Simulation summary

Q: What does r2SCAN give for the (100) surface of Hf5W3O19 (C2) (remark: with the H2O split)?
A: The energy change upon H₂O adsorption on a metal or metalloid ion is -1.52 eV and the E_ads(H₂O) − E_ads(NH₃) on a metal or metalloid ion is 0.22 eV.